Q: What does DFT (PBEsol) give for TiCo5 (space group F-43m, no. 216) (biaxial ε_∥ = +1.5%, (001) plane) (remark: doubtful)?
A: The net moment is 1.1 μB per atom.

Task: estimate the DFT (r2SCAN) result for HgIn4Sb4Te (space group R3m, no. 160).
Answer: net moment 0.0 μB per atom

Q: What does DFT (r2SCAN) give for CrFePd6 (space group P4/mmm)?
A: The net moment is 0.0 μB per atom.

Q: What does hybrid DFT (HSE06) give for a slab model of the (10-10) surface of Ti2NiAl3 (ca. 9 Å thick, in the ordered crystal's own setting)?
A: The net moment is 0.5 μB per atom.

Task: estimate the hybrid DFT (HSE06) result for HfTiNb4O8N4 (space group P2_1, no. 4).
Answer: net moment 0.0 μB per atom

Task: estimate the r2SCAN+rVV10 result for HfSeS (space group F-43m, no. 216).
Answer: net moment 0.0 μB per atom

Task: estimate the hybrid DFT (HSE06) result for MgTa2O4 (space group Pnnm, no. 58).
Answer: net moment 0.0 μB per atom

Task: estimate the v2-sregTM result for ScCo2Al (space group Fm-3m, no. 225) (keeping the ScCo2Sn lattice).
Answer: net moment 0.0 μB per atom

Task: estimate the r2SCAN+U result for Cs2InPu3O12 (space group C2/m, no. 12).
Answer: net moment 0.0 μB per atom

Q: What does r2SCAN+rVV10 give for HgZn2In4Se9 (space group C2, no. 5)?
A: The net moment is 0.0 μB per atom.

Q: What does DFT (r2SCAN) give for Zr12Si8SeS3 (space group Pmmn, no. 59)?
A: The net moment is 0.0 μB per atom.

Task: estimate the r2SCAN+rVV10 result for the (100) surface of CoPdSi (space group P4/nmm) (3.5 Å film).
Answer: net moment 0.5 μB per atom

Task: estimate the DFT (r2SCAN) result for NbV14W (space group Cmmm, no. 65).
Answer: net moment 0.0 μB per atom

Task: estimate the r2SCAN+rVV10 result for Y2SbO5 (space group P2_1/m, no. 11).
Answer: net moment 0.0 μB per atom

Q: What does DFT (r2SCAN) give for Mn6Sn (space group C2/m)?
A: The net moment is 0.0 μB per atom.

Task: estimate the DFT (r2SCAN) result for YAu2O4 (space group I4_1/a, no. 88).
Answer: net moment 0.0 μB per atom

Task: estimate the DFT (r2SCAN) result for Nb4Fe4Si7 (space group I4/mmm, no. 139).
Answer: net moment 0.0 μB per atom

Task: estimate the r2SCAN+rVV10 result for wurtzite-stannite Cu2MgSiSe4.
Answer: net moment 0.0 μB per atom

Task: estimate the r2SCAN+U result for Na2InUBr8 (space group P2/m, no. 10).
Answer: net moment 0.2 μB per atom

Q: What does DFT (r2SCAN) give for Ce3Mn2P2N3 (space group I4/mmm, no. 139)?
A: The net moment is 0.1 μB per atom.

Q: What does HSEsol give for Zn8Ga4NbSb3N16 (space group P1, no. 1)?
A: The net moment is 0.0 μB per atom.

Task: estimate the DFT (r2SCAN) result for Sc3C4 (space group P4/mnc, no. 128).
Answer: net moment 0.0 μB per atom

Q: What does DFT (r2SCAN) give for karrooite (MgTi2O5) (space group Cmcm, no. 63)?
A: The net moment is 0.0 μB per atom.

Q: What does r2SCAN+rVV10 give for Y6MnAs2 (space group P-62m)?
A: The net moment is 0.2 μB per atom.

Q: What does DFT (PBEsol) give for LiMgSc5V2N8 (space group P3m1) (remark: the magnetic order is undecided)?
A: The net moment is 0.0 μB per atom.

Task: estimate the HISS result for Fe2Pd (space group Cmmm, no. 65).
Answer: net moment 2.3 μB per atom

Q: What does DFT (r2SCAN) give for Zr6VSb2 (space group P-62m)?
A: The net moment is 0.0 μB per atom.

Task: estimate the r2SCAN+U result for Li4CoCl6 (space group Cc, no. 9).
Answer: net moment 0.0 μB per atom

Q: What does hybrid DFT (HSE06) give for CuAu2TaTe4 (space group P-42m, no. 111)?
A: The net moment is 0.0 μB per atom.

Q: What does r2SCAN+U give for Mn11As2O16 (space group C2/m, no. 12)?
A: The net moment is 0.2 μB per atom.

Task: estimate the DFT (r2SCAN) result for SrDy2O4 (space group Fd-3m) (remark: 4f moments left out).
Answer: net moment 0.0 μB per atom

Task: estimate the DFT (r2SCAN) result for YbHfRh2 (space group P4/mmm, no. 123).
Answer: net moment 0.1 μB per atom